First-principles data

compound; symmetry; theory; result
Na2Y2NpSe6; C2/m; r²SCAN+rVV10; "Y 4d orbital occupancy per atom 1.8; Np 6d orbital occupancy per atom 2.3; Np 5f orbital occupancy per atom 3.9; centroid of the occupied Np 5f PDOS (E_VBM = 0) -0.47 eV; Se 4p orbital occupancy per atom 4.7; centroid of the occupied Se 4p PDOS (E_VBM = 0) -1.56 eV"
Cs3Ce3SnS8; R-3m; r²SCAN+rVV10; "Cs 5p orbital occupancy per atom 6.0; centroid of the occupied Cs 5p PDOS (EF = 0) -9.17 eV; Ce 5d orbital occupancy per atom 1.8; Ce 4f orbital occupancy per atom 1.0; Sn 5s orbital occupancy per atom 1.4"
ZrMnPt6; P4/mmm; DFT-r2SCAN; "Zr 4d orbital occupancy per atom 2.9; centroid of the occupied Zr 4d PDOS (EF = 0) -3.67 eV; Mn 3d orbital occupancy per atom 5.4; centroid of the occupied Mn 3d PDOS (EF = 0) -2.90 eV; Pt 5d orbital occupancy per atom 9.0; centroid of the occupied Pt 5d PDOS (EF = 0) -3.47 eV"
C5H11IN2OS; P-1; r²SCAN+rVV10; "N 2p orbital occupancy per atom 3.5; centroid of the occupied N 2p PDOS (E_VBM = 0) -6.16 eV; S 3p orbital occupancy per atom 3.7; centroid of the occupied S 3p PDOS (E_VBM = 0) -3.88 eV; I 5p orbital occupancy per atom 5.6; centroid of the occupied I 5p PDOS (E_VBM = 0) -0.55 eV"
Zr4Zn2N; Fd-3m; DFT-r2SCAN; "Zr 4d orbital occupancy per atom 3.2; centroid of the occupied Zr 4d PDOS (EF = 0) -1.86 eV; Zn 3d orbital occupancy per atom 9.9; centroid of the occupied Zn 3d PDOS (EF = 0) -7.41 eV; N 2p orbital occupancy per atom 4.1; centroid of the occupied N 2p PDOS (EF = 0) -4.46 eV"
Rb4TlAc3O8; R-3m; DFT-r2SCAN; "Ac 6d orbital occupancy per atom 1.2; centroid of the occupied Ac 6d PDOS (E_VBM = 0) -1.71 eV; Ac 5f orbital occupancy per atom 0.5; centroid of the occupied Ac 5f PDOS (E_VBM = 0) -1.29 eV; O 2p orbital occupancy per atom 4.9; centroid of the occupied O 2p PDOS (E_VBM = 0) -1.12 eV"
Y2V4Al3C3; C2/c; DFT-r2SCAN; "Y 4d orbital occupancy per atom 2.2; V 3d orbital occupancy per atom 3.8; centroid of the occupied V 3d PDOS (EF = 0) -2.32 eV; Al 3p orbital occupancy per atom 2.4; centroid of the occupied Al 3p PDOS (EF = 0) -2.95 eV; C 2p orbital occupancy per atom 3.3"
Sc4Pt2Ga; R-3m; DFT-r2SCAN; "Sc 3d orbital occupancy per atom 1.8; centroid of the occupied Sc 3d PDOS (EF = 0) -2.29 eV; Pt 5d orbital occupancy per atom 8.9; centroid of the occupied Pt 5d PDOS (EF = 0) -4.05 eV; Ga 4s orbital occupancy per atom 1.3; centroid of the occupied Ga 4s PDOS (EF = 0) -6.59 eV"
TiVMoMn; F-43m; DFT-r2SCAN; "Ti 3d orbital occupancy per atom 2.9; centroid of the occupied Ti 3d PDOS (EF = 0) -1.72 eV; V 3d orbital occupancy per atom 3.9; centroid of the occupied V 3d PDOS (EF = 0) -1.70 eV; Mo 4d orbital occupancy per atom 5.6; centroid of the occupied Mo 4d PDOS (EF = 0) -1.92 eV"
AgMnSbCl6; P-31c; r²SCAN+U+rVV10; "Ag 4d orbital occupancy per atom 9.9; centroid of the occupied Ag 4d PDOS (E_VBM = 0) -1.86 eV; Mn 3d orbital occupancy per atom 5.2; centroid of the occupied Mn 3d PDOS (E_VBM = 0) -3.23 eV; Sb 5s orbital occupancy per atom 2.0; centroid of the occupied Sb 5s PDOS (E_VBM = 0) -7.41 eV"
HfNiP; P-6m2; DFT-r2SCAN; "Hf 5d orbital occupancy per atom 3.2; centroid of the occupied Hf 5d PDOS (EF = 0) -3.14 eV; Ni 3d orbital occupancy per atom 8.8; centroid of the occupied Ni 3d PDOS (EF = 0) -2.71 eV; P 3p orbital occupancy per atom 3.8; centroid of the occupied P 3p PDOS (EF = 0) -4.99 eV"
AgCu2GeF8; P-1; r²SCAN+U; "Ag 4d orbital occupancy per atom 9.9; centroid of the occupied Ag 4d PDOS (EF = 0) -2.24 eV; Cu 3d orbital occupancy per atom 9.5; centroid of the occupied Cu 3d PDOS (EF = 0) -2.89 eV; Ge 4s orbital occupancy per atom 0.5; centroid of the occupied Ge 4s PDOS (EF = 0) -11.05 eV"
Sc6GeAs2Te3; C2/m; DFT-r2SCAN; "As 4s orbital occupancy per atom 1.6; centroid of the occupied As 4s PDOS (EF = 0) -11.49 eV; As 4p orbital occupancy per atom 4.1; centroid of the occupied As 4p PDOS (EF = 0) -3.40 eV; Te 5s orbital occupancy per atom 1.7; centroid of the occupied Te 5s PDOS (EF = 0) -12.35 eV"
Ag2MgBr4; I-42m; r²SCAN+rVV10; "Ag 4d orbital occupancy per atom 9.9; centroid of the occupied Ag 4d PDOS (E_VBM = 0) -2.02 eV; Br 4p orbital occupancy per atom 5.6; centroid of the occupied Br 4p PDOS (E_VBM = 0) -2.40 eV"
C18H15ClN2O2S; P-1; r²SCAN+rVV10; "C 2p orbital occupancy per atom 2.8; centroid of the occupied C 2p PDOS (E_VBM = 0) -4.87 eV; H 1s orbital occupancy per atom 0.7; centroid of the occupied H 1s PDOS (E_VBM = 0) -5.60 eV; O 2p orbital occupancy per atom 4.8; centroid of the occupied O 2p PDOS (E_VBM = 0) -3.35 eV"
BaBiO2I; Cmcm; DFT-r2SCAN; "O 2p orbital occupancy per atom 5.1; centroid of the occupied O 2p PDOS (E_VBM = 0) -1.94 eV; I 5p orbital occupancy per atom 5.7; centroid of the occupied I 5p PDOS (E_VBM = 0) -1.27 eV"
YNiSn4; Cmmm; DFT-r2SCAN; "Sn 5p orbital occupancy per atom 2.7; centroid of the occupied Sn 5p PDOS (EF = 0) -3.42 eV"
SrMgP2O7; P21/c; DFT-r2SCAN; "P 3p orbital occupancy per atom 1.1; centroid of the occupied P 3p PDOS (E_VBM = 0) -4.85 eV; O 2p orbital occupancy per atom 5.1; centroid of the occupied O 2p PDOS (E_VBM = 0) -2.45 eV"
C11H19NO8; P21; r²SCAN+rVV10; "C 2p orbital occupancy per atom 2.6; centroid of the occupied C 2p PDOS (E_VBM = 0) -6.03 eV; H 1s orbital occupancy per atom 0.6; centroid of the occupied H 1s PDOS (E_VBM = 0) -6.20 eV; O 2p orbital occupancy per atom 4.7; centroid of the occupied O 2p PDOS (E_VBM = 0) -4.34 eV"
C10H8N2O7P2Sn3; P-1; r²SCAN+rVV10; "Sn 5p orbital occupancy per atom 1.2; centroid of the occupied Sn 5p PDOS (E_VBM = 0) -3.54 eV; C 2p orbital occupancy per atom 2.6; centroid of the occupied C 2p PDOS (E_VBM = 0) -5.59 eV; P 3p orbital occupancy per atom 1.2; centroid of the occupied P 3p PDOS (E_VBM = 0) -6.52 eV"
UCr2Al20; Fd-3m; DFT-r2SCAN; "U 6d orbital occupancy per atom 3.2; centroid of the occupied U 6d PDOS (EF = 0) -3.35 eV; U 5f orbital occupancy per atom 3.2; centroid of the occupied U 5f PDOS (EF = 0) -0.64 eV; Cr 3d orbital occupancy per atom 5.6; centroid of the occupied Cr 3d PDOS (EF = 0) -2.20 eV"
NiRh2; Immm; DFT-r2SCAN; "Ni 3d orbital occupancy per atom 8.7; centroid of the occupied Ni 3d PDOS (EF = 0) -2.06 eV; Rh 4d orbital occupancy per atom 8.2; centroid of the occupied Rh 4d PDOS (EF = 0) -3.13 eV"
V2WFe; P4/mmm; DFT-r2SCAN; "V 3d orbital occupancy per atom 3.9; centroid of the occupied V 3d PDOS (EF = 0) -2.01 eV; W 5d orbital occupancy per atom 5.1; centroid of the occupied W 5d PDOS (EF = 0) -2.50 eV; Fe 3d orbital occupancy per atom 6.7; centroid of the occupied Fe 3d PDOS (EF = 0) -2.73 eV"
Pd12Au3Ge; P4/mmm; DFT-r2SCAN; "Pd 4d orbital occupancy per atom 9.3; centroid of the occupied Pd 4d PDOS (EF = 0) -2.42 eV; Au 5d orbital occupancy per atom 9.7; centroid of the occupied Au 5d PDOS (EF = 0) -4.01 eV; Ge 4s orbital occupancy per atom 1.5; centroid of the occupied Ge 4s PDOS (EF = 0) -9.07 eV"
TiV2W2; P21/m; DFT-r2SCAN; "Ti 3d orbital occupancy per atom 2.9; centroid of the occupied Ti 3d PDOS (EF = 0) -1.57 eV; V 3d orbital occupancy per atom 3.9; centroid of the occupied V 3d PDOS (EF = 0) -1.41 eV; W 5d orbital occupancy per atom 5.1; centroid of the occupied W 5d PDOS (EF = 0) -2.21 eV"
Sc2CoSi3; Cm; DFT-r2SCAN; "Sc 3d orbital occupancy per atom 2.0; centroid of the occupied Sc 3d PDOS (EF = 0) -2.21 eV; Co 3d orbital occupancy per atom 8.1; centroid of the occupied Co 3d PDOS (EF = 0) -1.91 eV; Si 3p orbital occupancy per atom 3.0; centroid of the occupied Si 3p PDOS (EF = 0) -3.81 eV"
K3TaS4; Pnma; r²SCAN+rVV10; "K 3p orbital occupancy per atom 6.0; centroid of the occupied K 3p PDOS (E_VBM = 0) -12.83 eV; Ta 5d orbital occupancy per atom 3.7; S 3p orbital occupancy per atom 4.8; centroid of the occupied S 3p PDOS (E_VBM = 0) -1.48 eV"
CaMnO3; P6322; r²SCAN+U; "Mn 3d orbital occupancy per atom 4.8; centroid of the occupied Mn 3d PDOS (E_VBM = 0) -3.52 eV; O 2p orbital occupancy per atom 5.1; centroid of the occupied O 2p PDOS (E_VBM = 0) -2.14 eV"
CmBr3·6H2O; P2/c; r²SCAN+rVV10; "Cm 6d electron count per atom (filled states) 1.2; mean energy of filled Cm 6d states referenced to the top of the valence band -3.13 eV; Cm 5f electron count per atom (filled states) 7.1; mean energy of filled Cm 5f states referenced to the top of the valence band -0.71 eV; O 2p orbital occupancy per atom 4.9; centroid of the occupied O 2p PDOS (E_VBM = 0) -4.30 eV"
TaNi2P; Pnma; DFT-r2SCAN; "Ta 5d orbital occupancy per atom 4.2; centroid of the occupied Ta 5d PDOS (EF = 0) -3.69 eV; Ni 3d orbital occupancy per atom 8.8; centroid of the occupied Ni 3d PDOS (EF = 0) -2.59 eV; P 3p orbital occupancy per atom 3.8; centroid of the occupied P 3p PDOS (EF = 0) -6.06 eV"
Ti4FeCo5; P4/mmm; DFT-r2SCAN; "Ti 3d orbital occupancy per atom 3.0; centroid of the occupied Ti 3d PDOS (EF = 0) -2.41 eV; Fe 3d orbital occupancy per atom 6.6; centroid of the occupied Fe 3d PDOS (EF = 0) -3.65 eV; Co 3d orbital occupancy per atom 7.8; centroid of the occupied Co 3d PDOS (EF = 0) -2.72 eV"
Y3Pd4In4; Immm; DFT-r2SCAN; "In 5p orbital occupancy per atom 2.2; centroid of the occupied In 5p PDOS (EF = 0) -2.83 eV"